{"compound": "Ba2Cu2STeSe", "space_group": "Cm", "method": "DFT-r2SCAN", "remark": "doubtful", "low-frequency dielectric constant": 16.7}
{"compound": "K3S4Ta", "space_group": "Pnma", "method": "r²SCAN and r²SCAN+rVV10", "low-frequency dielectric constant": 7.8}
{"compound": "K2Li2Se4Ti", "space_group": "C222", "system": "sheared by +1.5% between the [100] and [001] axes", "method": "DFT-PBEsol", "low-frequency dielectric constant": 11.5}
{"compound": "RbTiO(AsO4)", "space_group": "Pna21", "method": "HSE06+D3", "low-frequency dielectric constant": 17.8}
{"compound": "AlB2GaN4", "space_group": "R3m", "method": "DFT-PBEsol", "low-frequency dielectric constant": 10.2}
{"compound": "Ag2CuZnF6", "space_group": "P21/c", "method": "r²SCAN and HSE06", "low-frequency dielectric constant": 9.0}
{"compound": "SrMgP2O7 (strontium magnesium pyrophosphate)", "space_group": "P2_1/c", "method": "DFT-r2SCAN", "low-frequency dielectric constant": 7.0}
{"compound": "beta-yttrium pyrosilicate", "method": "PBE0", "low-frequency dielectric constant": 8.5}
{"compound": "HfGeO4 (hafnium germanate)", "space_group": "I4_1/amd", "method": "DFT-r2SCAN", "low-frequency dielectric constant": 13.6}
{"compound": "MnNd4OSe6", "space_group": "P6_3mc", "method": "r²SCAN and PBEsol+U", "low-frequency dielectric constant": 23.5}
{"compound": "O9Si4Sr", "space_group": "C2", "method": "DFT-PBEsol", "low-frequency dielectric constant": 9.4}
{"compound": "CuF6Ru", "space_group": "P-1", "method": "PBEsol+U", "low-frequency dielectric constant": 6.3}
{"compound": "Ca2H6Ru", "space_group": "Fm-3m", "method": "r²SCAN+D3(BJ)", "low-frequency dielectric constant": 10.5}
{"compound": "Br6IrLiRb2", "space_group": "P-3m1", "system": "(11-20) plane strained biaxially by +2.4%", "method": "DFT-r2SCAN", "low-frequency dielectric constant": 7.7}
{"compound": "BaN7Si4Y", "space_group": "P6_3mc", "method": "DFT-r2SCAN", "low-frequency dielectric constant": 12.4}
{"compound": "MgGeF6 (magnesium hexafluorogermanate)", "space_group": "R-3", "method": "DFT-r2SCAN", "low-frequency dielectric constant": 4.7}
{"compound": "Sm3(BO3)S3", "space_group": "P-1", "method": "DFT-r2SCAN", "low-frequency dielectric constant": 14.9}
{"compound": "Mo2Ni3O11Te", "space_group": "C2/m", "method": "r²SCAN+U and HSE06", "low-frequency dielectric constant": 9.1}
{"compound": "MgS (magnesium sulphide)", "space_group": "P6_3mc", "expt.": "MgS (rock salt, Fm-3m): static permittivity 11", "method": "DFT-PBEsol", "low-frequency dielectric constant": 6.7}
{"compound": "O16Sc7Sr4Y", "space_group": "Pm", "method": "DFT-r2SCAN", "low-frequency dielectric constant": 18.9}
{"compound": "ν-dysprosium borate", "space_group": "P-1", "method": "DFT-r2SCAN", "low-frequency dielectric constant": 11.6}
{"compound": "CaY2HfO6", "space_group": "R3", "method": "DFT-r2SCAN", "low-frequency dielectric constant": 14.4}
{"compound": "Sr3P6O6N8", "space_group": "P-3", "method": "DFT-r2SCAN", "low-frequency dielectric constant": 11.9}
{"compound": "F2HTl", "space_group": "R-3m", "system": "uniaxial [0001] strain of -0.5%", "method": "DFT-PBEsol", "low-frequency dielectric constant": 14.4}
{"compound": "AgGaMgTe3", "space_group": "Cm", "method": "r²SCAN and r²SCAN+rVV10", "low-frequency dielectric constant": 10.2}
{"compound": "wolframite-type magnesium molybdate", "space_group": "P2/c", "system": "(001) plane strained biaxially by -3.6%", "expt.": "unstrained MgMoO4 (C2/m): static permittivity 7.07 (ceramic, microwave frequency)", "method": "DFT-PBEsol", "low-frequency dielectric constant": 16.2}
{"compound": "Al3As3InP", "space_group": "Pmm2", "method": "r²SCAN+D3(BJ)-ATM", "low-frequency dielectric constant": 10.9}
{"compound": "F6HfHg", "space_group": "Fm-3m", "method": "DFT-PBEsol", "low-frequency dielectric constant": 6.8}
{"compound": "O4SnZr", "space_group": "Cmmm", "method": "DFT-r2SCAN", "low-frequency dielectric constant": 18.4}
{"compound": "zinc-blende ZnSe", "space_group": "F-43m", "system": "uniaxial [001] strain of -3%", "expt.": "unstrained ZnSe (zincblende, F-43m): static permittivity 9.2", "method": "SOGGA", "remark": "doubtful", "low-frequency dielectric constant": 10.1}
{"compound": "AsAu2Cs3KP", "space_group": "Pm", "system": "(001) biaxial strain, ε_∥ = +2%, ε_⊥ = 0", "method": "DFT-PBEsol", "remark": "doubtful", "low-frequency dielectric constant": 15.8}
{"compound": "Ga2SiS", "space_group": "I-42d", "system": "-1% uniaxial strain along [100]", "method": "r²SCAN+D4", "low-frequency dielectric constant": 13.7}